First-principles data

monoclinic Au$_{3}$PdTi$_{8}$V$_{4}$ [No. 8] / HSE12s (remark: doubtful: it includes the strain energy of another functional's geometry) / ΔE$_{mix}$ vs. Ama2 Ti$_{2}$VAu and Ama2 Ti$_{2}$VPd -2.708 meV/atom